Simulation summary

Compound & Symmetry & System & Method & Remark & Result \\
\hline
Ag$_{2}$GaInTe$_{4}$ & I$\bar{4}$ & hydrogen interstitial & HSE & - & E(+1/−1) - E$_{VBM}$ 0.76 eV; E$_{CBM}$ - E(+1/−1) 0.37 eV \\
Ge$_{2}$La$_{2}$Pd$_{3}$ & C2/m & - & r²SCAN & - & Re ε$_{r}$ at 633 nm wavelength 0.42; imaginary part of the dielectric function at 633 nm 18 \\
CuGeLa$_{3}$S$_{7}$ & P6$_{3}$ & lanthanum-on-copper antisite defect, in the growth that favours it most & r²SCAN with HSE06 band edges & - & defect formation energy with E$_{F}$ halfway between the VBM and CBM 2.59 eV \\
Cl$_{2}$F$_{4}$IrK & P4$_{2}$/mcm & - & r²SCAN shifted to the HSE06 gap & - & calculated energy difference ΔE (absorption onset minus band gap) 0.75 eV; optical absorption edge at 10 μm⁻¹ (direct transitions only) 2.34 eV; linear absorption coefficient (direct transitions, 589 nm) 0.057 per μm; photovoltaic efficiency limit of a 0.5 μm film from direct optical transitions 8.2 % \\
Cr$_{4}$V$_{3}$W$_{2}$ & P$\bar{3}$m1 & - & r²SCAN & - & imaginary part of the dielectric constant due to interband transitions at 0.5 eV 66; imaginary part of the dielectric constant due to interband transitions at 0.75 eV 53; imaginary part of the dielectric constant due to interband transitions at 1 eV 39; imaginary part of the dielectric constant due to interband transitions at 1.25 eV 37; imaginary part of the dielectric constant due to interband transitions at 1.5 eV 35; imaginary part of the dielectric constant due to interband transitions at 2 eV 28 \\
Ag$_{7}$Cd & Fm$\bar{3}$m & on the lattice of Ag7In & r²SCAN & doubtful & transverse acoustic velocity v$_{T}$ in polycrystalline form 1.303 km s⁻¹; Debye temperature Θ$_{D}$ from the average sound velocity 168.5 K \\
GeLiO$_{4}$Rh & Imma & - & r²SCAN & - & minimum Ge–O interatomic distance 1.88 Å; minimum Li–O interatomic distance 1.97 Å; minimum Rh–O interatomic distance 2.04 Å \\
PbTe0.486S0.514 & Fm-3m & random alloy & HSE & - & calculated band gap bowing parameter -0.15 eV \\
AlGa$_{4}$InN$_{6}$ & P3 & -1% uniaxial strain along [0001] & GFN1-xTB (tight binding) & - & E$_{strain}$ 0.657 meV/atom; σ (uniaxial, tension positive) -1.650 GPa \\
AgBeCl$_{4}$K & P2$_{1}$/m & - & r²SCAN+rVV10 & - & EFG V$_{zz}$ (Be) -0.058 ×10²¹ V/m²; electric field gradient asymmetry η at the beryllium nucleus 0.15; absolute value of the nuclear quadrupole coupling constant of beryllium 0.075 MHz; highest Be NQR frequency 0.037 MHz \\
GeKMg$_{3}$P$_{4}$Rb & P2 & - & EV93 & - & conduction-band effective mass 0.50 m0 \\
CaScSn & P4/nmm & - & r²SCAN & - & V/N 28.6 Å3/atom \\